Simulation summary

Compound  Space group  Method  Result
InMnVF<sub>6</sub>  P312  DFT-PBEsol  volume of the conventional unit cell 147.1 Å³; number of atoms in the cell 9
BiHgSbS<sub>4</sub>  C2/m  r2SCAN+D4  volume of the conventional unit cell (Z = 4) 711.8 Å³
BST50  P4/mmm  CHGNet 0.3.0 (machine-learned potential)  conventional cell volume (10 atoms) 127.0 Å³
SiSe2  Ibam  DFT (LDA)  cell volume 315.9 Å³; number of formula units Z 4